Within r²SCAN, KAuSe (Pmma) is found to have a cell volume of 178.7 Å³ and a number of atoms in the cell of 6.
Within r²SCAN+U, Cu5FeSc2Ga4O13 (P-6m2) is found to have a cell volume of 287.8 Å³ and a number of formula units Z of 1.
Within PBEsol, InCuO (Cmme) (remark: doubtful) is found to have a cell volume of 204.2 Å³ and a number of formula units Z of 4.
MgTi3N (Pm-3m) was studied in r²SCAN, where its cell volume (Z = 1) equals 72.95 Å³.
Within EAM (force field), CoCu3 (C2/m) is found to have a cell volume of 93.21 Å³ and a number of atoms in the cell of 8.
La6FeTl2 (P-62m) was studied in r²SCAN+rVV10, where its cell volume equals 280.3 Å³ and its number of formula units Z equals 1.
Te2P2S (R-3m) was studied in PET-OMat-S+D3(BJ) (machine-learned potential), where its cell volume (hexagonal axes) equals 331.5 Å³, its number of atoms in the cell equals 15 and its volume per atom equals 22.10 Å³.
AgCuPdO2 (P-1) was studied in r²SCAN, where its cell volume (Z = 8) equals 514.8 Å³ and its volume per atom equals 12.87 Å³.
Lu2TaNbO8 (P2) was studied in PBE (remark: doubtful), where its cell volume (12 atoms) equals 151.5 Å³.
Within PBEsol, 3C-carborundum is found to have a cell volume of 82.66 Å³, a number of atoms in the cell of 8 and a volume per atom of 10.33 Å³.
Within r²SCAN, Hg2Mg2SSe3 (Cm) is found to have a cell volume of 432.4 Å³, a number of formula units Z of 2 and a volume per atom of 27.03 Å³.
YPdCd (F-43m) was studied in PET-MAD-S 1.6 (machine-learned potential), where its cell volume equals 292.6 Å³ and its number of formula units Z equals 4.